MnOF [P4_12_12] | HSE06 | max. abs. magnetic moment per Mn atom (within atomic spheres) 3.38 μ_B
MgCr3S6O24 [R3] | HSE06 | max. abs. magnetic moment per Cr atom (within atomic spheres) 2.46 μ_B